DFT results

Holes in AgHgVO4 (C2) was studied in HSE06+SOC, where its highest power factor over relaxation time (300 K) equals 12 ×10¹⁰ W/(m K² s), its highest power factor over relaxation time (600 K) equals 23 ×10¹⁰ W/(m K² s) and its highest power factor over relaxation time (900 K) equals 29 ×10¹⁰ W/(m K² s).

P-type carriers in monoclinic HgCu2SiTe2S2 (C2, no. 5) was studied in r2SCAN+SOC (remark: The undoped crystal's own electrons and holes change the coefficient by 10 μV/K or more up to 10¹⁸ per cm³ at 600 K and up to 10¹⁹ at 900 K, and the second set's often at heavier doping and lower temperature too. Those values, of which some even have their sign reversed, hang on the gap, and on giving electrons and holes the same relaxation time. r2SCAN usually makes a gap too narrow. HSE06 gives these bands a gap of 0.96 eV), where its highest power factor over relaxation time (300 K) equals 16 ×10¹⁰ W/(m K² s), its highest power factor over relaxation time (600 K) equals 39 ×10¹⁰ W/(m K² s) and its highest power factor over relaxation time (900 K) equals 57 ×10¹⁰ W/(m K² s).

Within r2SCAN+SOC, electrons in Cu3PS4 (I-42m) (remark: The undoped crystal's own electrons and holes change the coefficient by 10 μV/K or more up to 10¹⁸ per cm³ at 900 K, and the second set's often at heavier doping and lower temperature too. Those values hang on the gap, and on giving electrons and holes the same relaxation time. r2SCAN usually makes a gap too narrow. HSE06 gives these bands a gap of 2.11 eV) is found to have a highest power factor over relaxation time (300 K) of 7.3 ×10¹⁰ W/(m K² s), a highest power factor over relaxation time (600 K) of 29 ×10¹⁰ W/(m K² s) and a highest power factor over relaxation time (900 K) of 50 ×10¹⁰ W/(m K² s).

Within r2SCAN+SOC, holes in monoclinic LaTaO4 (P21/c) is found to have a highest power factor over relaxation time (300 K) of 11 ×10¹⁰ W/(m K² s), a highest power factor over relaxation time (600 K) of 18 ×10¹⁰ W/(m K² s) and a highest power factor over relaxation time (900 K) of 19 ×10¹⁰ W/(m K² s).

Within HSE06+SOC, n-type carriers in monoclinic WSr2O5 (C2/c, no. 15) is found to have a highest power factor over relaxation time (300 K) of 8.6 ×10¹⁰ W/(m K² s), a highest power factor over relaxation time (600 K) of 21 ×10¹⁰ W/(m K² s) and a highest power factor over relaxation time (900 K) of 33 ×10¹⁰ W/(m K² s).

Holes in Pb2WO5 (C2/m) was studied in r2SCAN+SOC, where its highest power factor over relaxation time (300 K) equals 8.6 ×10¹⁰ W/(m K² s), its highest power factor over relaxation time (600 K) equals 13 ×10¹⁰ W/(m K² s) and its highest power factor over relaxation time (900 K) equals 14 ×10¹⁰ W/(m K² s).